Computed values

AgAsTeO6 [No. 163] by r²SCAN -> CV at 50 K 33.3 J/(mol K), CV at 100 K 66.6 J/(mol K), CV at 200 K 125.1 J/(mol K), CV at 298 K 162.9 J/(mol K), CV at 600 K 204.3 J/(mol K), CV at 1000 K 216.9 J/(mol K)
SnCu2SeS2 [No. 36] by r²SCAN -> CV at 50 K 51.6 J/(mol K), CV at 100 K 94.2 J/(mol K), CV at 200 K 129.0 J/(mol K), CV at 298 K 139.2 J/(mol K), CV at 600 K 147.0 J/(mol K), CV at 1000 K 148.8 J/(mol K)
VMg3O4 [No. 65] by r²SCAN+U -> CV at 50 K 4.8 J/(mol K), CV at 100 K 36.0 J/(mol K), CV at 200 K 110.4 J/(mol K), CV at 298 K 149.6 J/(mol K), CV at 600 K 184.8 J/(mol K), CV at 1000 K 194.4 J/(mol K)
VTiO3 [No. 148] by r²SCAN+U -> CV at 50 K 6.0 J/(mol K), CV at 100 K 29.0 J/(mol K), CV at 200 K 71.5 J/(mol K), CV at 298 K 94.0 J/(mol K), CV at 600 K 115.5 J/(mol K), CV at 1000 K 121.0 J/(mol K)